DFT results

Bi₃RuO₇ (space group C222₁) was studied in r²SCAN, where its unit cell volume equals 626.6 Å³, its number of atoms in the cell equals 44 and its volume per atom equals 14.24 Å³. Within r²SCAN, SrCoN2 (space group Cmce) is found to have a cell volume (Z = 8) of 443.6 Å³ and a volume per atom of 13.86 Å³. Within mBEEF, RbNdO₂ (space group R-3m) is found to have a volume of the unit cell (hexagonal axes) of 225.8 Å³ and a number of atoms in the cell of 12. TlCu3O2 (space group P-3m1) was studied in HSE06, where its cell volume V (Z = 1) equals 107.2 Å³. Ba₄Nb₂O₉ (space group P6₃/m) was studied in HSE06, where its conventional cell volume (Z = 2) equals 528.9 Å³. Within PBEsol, WP (space group P63mc) is found to have a unit cell volume (Z = 2) of 63.44 Å³. Ge₃O₅ (space group Pmn2₁) was studied in r²SCAN, where its unit cell volume (Z = 2) equals 177.3 Å³. ScSbSeTe2 (space group Cm) was studied in PBE+D3(BJ), where its volume of the conventional unit cell (20 atoms) equals 532.0 Å³ and its volume per atom equals 26.60 Å³. Within r²SCAN, Sc₅ZrC₄ (space group C2/m) is found to have a unit cell volume (Z = 2) of 314.4 Å³. KBiPb (space group Imma) was studied in PET-OMat-S (machine-learned potential), where its unit cell volume equals 443.7 Å³ and its number of formula units Z equals 4. Within HSE06, LiLuPtGe (space group F-43m) is found to have a unit cell volume (16 atoms) of 265.0 Å³. InGa5NP4As (space group R3) was studied in PBEsol, where its volume of the conventional unit cell (hexagonal axes) equals 703.7 Å³ and its number of atoms in the cell equals 36.